* Ge–As–Te glass (22 at.% Ge, 43 at.% As and 35 at.% Te): r²SCAN with HSE06's shift (remark: a learned potential made the glass) refractive index at a wavelength of 1550 nm 4.221
* 3C-gallium monophosphide, hole carriers: r²SCAN with spin–orbit coupling Seebeck coefficient α for a doping density of 1e+18/cm³ at room temperature 512 μV/K, Seebeck coefficient α for a doping density of 1e+19/cm³ at room temperature 319 μV/K, Seebeck coefficient α for a doping density of 1e+20/cm³ at room temperature 152 μV/K, Seebeck coefficient α for a doping density of 1e+21/cm³ at room temperature 42 μV/K